[r2SCAN + SOC] CuAlSeS (Cc), electrons: max. power factor/τ (T = 300 K) = 7.3 ×10¹⁰ W/(m K² s), max. power factor/τ (T = 600 K) = 24 ×10¹⁰ W/(m K² s), max. power factor/τ (T = 900 K) = 46 ×10¹⁰ W/(m K² s)
[r2SCAN] Sc2VCo3 (R-3m): resistivity ρ at 300 K = 17.3 micro-ohm cm
[r2SCAN] PtCuGa (C2/m): reflectivity at 450 nm = 47 %, reflectivity at 550 nm = 54 %, reflectivity at 633 nm = 66 %, reflectivity at 650 nm = 68 %
[r2SCAN] La2MnCoSi6 (Amm2), -2.25% biaxial strain in the (001) plane: cell volume per atom = 16.6 Å³/atom
[r2SCAN] YNi2Sn2 (C2/m): mean atoms-in-molecules (AIM) basin volume for Y = 16.8 Å3, mean atoms-in-molecules (AIM) basin volume for Ni = 16.0 Å3, mean atoms-in-molecules (AIM) basin volume for Sn = 24.1 Å3
[HSE06+BSE] C3H12AlN (R3m): lowest direct exciton binding energy = 2.082 eV, optical gap (lowest bright exciton) = 4.737 eV, RI at 589 nm (incl. excitons) = 1.706
[r2SCAN] La6Ga2Bi (Immm): mean atoms-in-molecules (AIM) basin volume for La = 31.1 Å3, mean atoms-in-molecules (AIM) basin volume for Ga = 30.2 Å3, mean atoms-in-molecules (AIM) basin volume for Bi = 46.5 Å3
[r2SCAN+rVV10] CdIn4As4S (R3m), (11-20) surface, top layer CdIn4As4S, then CdIn4As4S: Cd surface-atom displacement along the outward normal, referenced to the slab center = -0.63 angstrom, As surface-atom displacement along the outward normal, referenced to the slab center = 0.32 angstrom, In surface-atom displacement along the outward normal, referenced to the slab center = -0.45 angstrom, S surface-atom displacement along the outward normal, referenced to the slab center = -0.14 angstrom
[PBEsol] ordered Mg0.5Zn0.5O (Cmmm): average κL at 300 K = 26.69 W/m-K, average lattice thermal conductivity of the isotopically pure crystal at 300 K = 28.29 W/m-K
[HSE06 + SOC] CaZn2N2 (P-3m1), hole-type charge carriers: highest power factor normalised by the relaxation time at 300 K with a Seebeck coefficient of magnitude no less than 100 microvolts per K = 8.4 ×10¹⁰ W/(m K² s)
[revPBE+D3] Ag6Mo10O33 (P-1) (remark: D3 may have made this false): heat of formation = -1.45 eV per atom
[r2SCAN+rVV10] ordered KBa0.5Ca0.5Cl3 (P21/c): mean atoms-in-molecules (AIM) basin volume for K = 22.0 Å3, mean atoms-in-molecules (AIM) basin volume for Ba = 27.2 Å3, mean atoms-in-molecules (AIM) basin volume for Ca = 13.0 Å3, mean atoms-in-molecules (AIM) basin volume for Cl = 37.4 Å3